Simulation summary

1. LaNiRhSi2 (P4/nmm): r²SCAN E above hull 0.0 meV/atom, cohesive energy 5.65 eV/atom, density of states at the Fermi energy 0.35 per eV per atom, unrenormalised electronic heat capacity coefficient 4.15 mJ/(mol K²), mass density 7.10 g cm⁻³
2. Zr4CoC2 (Cmcm): r²SCAN E above hull 81 meV/atom, cohesive energy 6.74 eV/atom, density of states at the Fermi energy 0.41 per eV per atom, unrenormalised electronic heat capacity coefficient 6.72 mJ/(mol K²), mass density 6.76 g cm⁻³
3. AuZn12Ga6 (R-3): r²SCAN E above hull 85 meV/atom, cohesive energy 1.96 eV/atom, density of states at the Fermi energy 0.29 per eV per atom, unrenormalised electronic heat capacity coefficient 13.1 mJ/(mol K²), mass density 7.19 g cm⁻³, formation enthalpy with spin-orbit coupling 0.045 eV/atom
4. Ca2Pd8As (Amm2): r²SCAN E above hull 40 meV/atom, cohesive energy 4.17 eV/atom, density of states at the Fermi energy 0.50 per eV per atom, unrenormalised electronic heat capacity coefficient 12.9 mJ/(mol K²), mass density 8.27 g cm⁻³
5. ScNi2Ge (Cmcm): r²SCAN E above hull 67 meV/atom, cohesive energy 4.90 eV/atom, density of states at the Fermi energy 0.43 per eV per atom, unrenormalised electronic heat capacity coefficient 4.08 mJ/(mol K²), mass density 6.91 g cm⁻³
6. Zr2Rh12P7 (P-3): r²SCAN E above hull 71 meV/atom, cohesive energy 5.71 eV/atom, density of states at the Fermi energy 0.65 per eV per atom, unrenormalised electronic heat capacity coefficient 32.1 mJ/(mol K²), mass density 9.14 g cm⁻³
7. EuHAsO4 (P2/c): r²SCAN E above hull 96 meV/atom, cohesive energy 4.64 eV/atom, density of states at the Fermi energy 0.13 per eV per atom, unrenormalised electronic heat capacity coefficient 2.17 mJ/(mol K²), mass density 5.61 g cm⁻³
8. Bi12AlO20 (I23): r²SCAN E above hull 31 meV/atom, cohesive energy 4.06 eV/atom, density of states at the Fermi energy 0.38 per eV per atom, unrenormalised electronic heat capacity coefficient 29.7 mJ/(mol K²), mass density 9.19 g cm⁻³, formation enthalpy with spin-orbit coupling -1.238 eV/atom
9. TlReOBr4 (C2/m): r2SCAN+rVV10 E above hull 11 meV/atom, cohesive energy 3.59 eV/atom, density of states at the Fermi energy 0.07 per eV per atom, unrenormalised electronic heat capacity coefficient 1.19 mJ/(mol K²), mass density 6.69 g cm⁻³, formation enthalpy with spin-orbit coupling -0.825 eV/atom
10. Sr2Ni2Cu (Immm): r²SCAN E above hull 92 meV/atom, cohesive energy 3.32 eV/atom, density of states at the Fermi energy 0.40 per eV per atom, unrenormalised electronic heat capacity coefficient 4.70 mJ/(mol K²), mass density 5.63 g cm⁻³
11. MoPt7 (I4/mmm): r²SCAN E above hull 49 meV/atom, cohesive energy 5.83 eV/atom, density of states at the Fermi energy 1.17 per eV per atom, unrenormalised electronic heat capacity coefficient 22.08 mJ/(mol K²), mass density 19.85 g cm⁻³, formation enthalpy with spin-orbit coupling -0.151 eV/atom
12. Hf6Fe5Zn (Immm): r²SCAN E above hull 82 meV/atom, cohesive energy 5.38 eV/atom, density of states at the Fermi energy 0.52 per eV per atom, unrenormalised electronic heat capacity coefficient 14.8 mJ/(mol K²), mass density 12.31 g cm⁻³, formation enthalpy with spin-orbit coupling -0.142 eV/atom
13. Ag3ThBr2Cl6 (C2/m): r2SCAN+rVV10 E above hull 66 meV/atom, cohesive energy 3.55 eV/atom, density of states at the Fermi energy 0.55 per eV per atom, unrenormalised electronic heat capacity coefficient 15.5 mJ/(mol K²), mass density 4.86 g cm⁻³, formation enthalpy with spin-orbit coupling -1.321 eV/atom
14. Sc2Pt3Cu4 (C2/m): r²SCAN E above hull 95 meV/atom, cohesive energy 5.14 eV/atom, density of states at the Fermi energy 0.43 per eV per atom, unrenormalised electronic heat capacity coefficient 9.09 mJ/(mol K²), mass density 11.78 g cm⁻³, formation enthalpy with spin-orbit coupling -0.604 eV/atom
15. V12ZnGe3 (Pmmm): r²SCAN E above hull 19 meV/atom, cohesive energy 4.61 eV/atom, density of states at the Fermi energy 1.01 per eV per atom, unrenormalised electronic heat capacity coefficient 37.9 mJ/(mol K²), mass density 6.89 g cm⁻³
16. Lu2Mo2C3 (C2/m): r²SCAN E above hull 44 meV/atom, cohesive energy 6.56 eV/atom, density of states at the Fermi energy 0.29 per eV per atom, unrenormalised electronic heat capacity coefficient 4.83 mJ/(mol K²), mass density 9.78 g cm⁻³
17. BaGaN (Pmma): r2SCAN+rVV10 E above hull 38 meV/atom, cohesive energy 4.05 eV/atom, density of states at the Fermi energy 0.16 per eV per atom, unrenormalised electronic heat capacity coefficient 1.11 mJ/(mol K²), mass density 5.41 g cm⁻³
18. YScRuPd (F-43m): r²SCAN E above hull 83 meV/atom, cohesive energy 5.31 eV/atom, density of states at the Fermi energy 0.37 per eV per atom, unrenormalised electronic heat capacity coefficient 3.44 mJ/(mol K²), mass density 7.60 g cm⁻³
19. MgNiPd2 (P4/mmm): r²SCAN E above hull 94 meV/atom, cohesive energy 3.99 eV/atom, density of states at the Fermi energy 0.42 per eV per atom, unrenormalised electronic heat capacity coefficient 4.00 mJ/(mol K²), mass density 8.76 g cm⁻³
20. Sc2Zr3Sn4 (P21/c): r²SCAN E above hull 36 meV/atom, cohesive energy 4.89 eV/atom, density of states at the Fermi energy 0.63 per eV per atom, unrenormalised electronic heat capacity coefficient 13.32 mJ/(mol K²), mass density 6.60 g cm⁻³, formation enthalpy with spin-orbit coupling -0.649 eV/atom
21. Zr2RhGe2 (P4/mbm): r²SCAN E above hull 47 meV/atom, cohesive energy 5.82 eV/atom, density of states at the Fermi energy 0.50 per eV per atom, unrenormalised electronic heat capacity coefficient 5.95 mJ/(mol K²), mass density 8.16 g cm⁻³
22. Al8C3N4 (R-3m): r²SCAN E above hull 116 meV/atom, cohesive energy 5.57 eV/atom, density of states at the Fermi energy 0.09 per eV per atom, unrenormalised electronic heat capacity coefficient 3.3 mJ/(mol K²), mass density 3.10 g cm⁻³ [lab value: density 3.05 g/cm³]
23. Ta3WS8 (Imm2): r2SCAN+rVV10 E above hull 7 meV/atom, density of states at the Fermi energy 0.21 per eV per atom, unrenormalised electronic heat capacity coefficient 6.0 mJ/(mol K²), mass density 7.13 g cm⁻³, formation enthalpy with spin-orbit coupling -1.121 eV/atom
24. ordered LaRh2Sb1.5As0.5 (P-4m2): r²SCAN E above hull 25 meV/atom, cohesive energy 4.98 eV/atom, density of states at the Fermi energy 0.53 per eV per atom, unrenormalised electronic heat capacity coefficient 6.25 mJ/(mol K²), mass density 8.90 g cm⁻³, formation enthalpy with spin-orbit coupling -0.962 eV/atom
25. YPt2Zn (Pnma): r²SCAN E above hull 60 meV/atom, cohesive energy 5.23 eV/atom, density of states at the Fermi energy 0.46 per eV per atom, unrenormalised electronic heat capacity coefficient 4.36 mJ/(mol K²), mass density 12.58 g cm⁻³, formation enthalpy with spin-orbit coupling -0.962 eV/atom
26. La2Co3NiSi4 (P-4m2): r²SCAN E above hull 5 meV/atom, cohesive energy 5.22 eV/atom, density of states at the Fermi energy 0.57 per eV per atom, unrenormalised electronic heat capacity coefficient 13.5 mJ/(mol K²), mass density 6.39 g cm⁻³
27. Ni2PdPt2 (C2/m): r²SCAN E above hull 49 meV/atom, cohesive energy 5.01 eV/atom, density of states at the Fermi energy 0.89 per eV per atom, unrenormalised electronic heat capacity coefficient 10.55 mJ/(mol K²), mass density 15.01 g cm⁻³, formation enthalpy with spin-orbit coupling -0.055 eV/atom
28. ZrCo4Rh (F-43m): r²SCAN E above hull 46 meV/atom, cohesive energy 5.26 eV/atom, density of states at the Fermi energy 0.62 per eV per atom, unrenormalised electronic heat capacity coefficient 8.76 mJ/(mol K²), mass density 9.21 g cm⁻³
29. YCu4Zn8 (I4/mmm): r²SCAN E above hull 14 meV/atom, cohesive energy 2.65 eV/atom, density of states at the Fermi energy 0.41 per eV per atom, unrenormalised electronic heat capacity coefficient 12.6 mJ/(mol K²), mass density 7.78 g cm⁻³
30. La4RhInGe4 (C2/m): r²SCAN E above hull 25 meV/atom, cohesive energy 4.82 eV/atom, density of states at the Fermi energy 0.53 per eV per atom, unrenormalised electronic heat capacity coefficient 12.5 mJ/(mol K²), mass density 7.11 g cm⁻³
31. MgCu6Ga6 (Immm): r²SCAN E above hull 25 meV/atom, cohesive energy 3.37 eV/atom, density of states at the Fermi energy 0.29 per eV per atom, unrenormalised electronic heat capacity coefficient 9.0 mJ/(mol K²), mass density 7.48 g cm⁻³
32. Ba12PdPt5 (C2/m): r2SCAN+rVV10 E above hull 1 meV/atom, cohesive energy 4.06 eV/atom, density of states at the Fermi energy 0.47 per eV per atom, unrenormalised electronic heat capacity coefficient 20.0 mJ/(mol K²), mass density 5.66 g cm⁻³, formation enthalpy with spin-orbit coupling -0.584 eV/atom